First-principles data

crystal; space group; method; result
Rb-Pt-Pd compound Rb4PtPd; R-3m; PET-OMat-S (machine-learned potential); "conventional cell volume (hexagonal axes) 792.8 Å³; number of formula units Z 3"
HfNiSi2; Pmn21; SevenNet-0 (machine-learned potential); conventional cell volume (8 atoms) 113.1 Å³
MgCdZn4Se2Te4; C222; SevenNet-0+D3(BJ) (machine-learned potential); "conventional cell volume 672.4 Å³; number of atoms in the cell 24"
lithium barium ruthenium oxide (LiBaRu2O8); C2/m; DFT-r2SCAN; conventional cell volume (Z = 2) 373.2 Å³
potassium strontium uranium oxide (K4SrU3O12); Im-3m; r2SCAN+rVV10; "conventional cell volume 652.0 Å³; number of atoms in the cell 40; volume per atom 16.30 Å³"
lutetium vanadium oxide (LuVO3); Pm-3m; DFT-PBEsol; "conventional cell volume (5 atoms) 53.04 Å³; volume per atom 10.61 Å³"
Ga6P2BiSb3; P3m1; SevenNet-0 (machine-learned potential); "conventional cell volume (12 atoms) 327.2 Å³; volume per atom 27.27 Å³"
vanadium tungsten oxide (VW3O8); Immm; DFT-r2SCAN; conventional cell volume (Z = 2) 260.6 Å³